Within r²SCAN+U+rVV10, KCu2Cl4 (Fddd) is found to have a spin polarisation of the current of -100 %.
lithium gadolinium iridium oxide (LiGd2IrO6) (P2_1/c, No. 14) was studied in r²SCAN, where its spin polarisation of the current equals 100 %.
Within r²SCAN+U, Cs2Mn3PuF12 (C2/m) is found to have a spin polarisation of the current of 100 %.
Within r²SCAN, Na3Sr(BO3)2 (P-3m1, No. 164) is found to have a spin polarisation of the current of -100 %.
Sr4CaMn2O6S2 (P-4m2, No. 115) was studied in r²SCAN, where its spin polarisation of the current equals 100 %.
Within r²SCAN+U+rVV10, copper rhodium bromide (Cu5RhBr12) (C2/m, No. 12) is found to have a spin polarisation of the current of -100 %.
Within r²SCAN, europium rhodium hydride (Eu2RhH7) (C2/c, No. 15) is found to have a spin polarisation of the current of 100 %.
cesium iron plutonium sulfide (CsFePuS3) (P2_1/m, No. 11) was studied in r²SCAN+rVV10, where its spin polarisation of the current equals 100 %.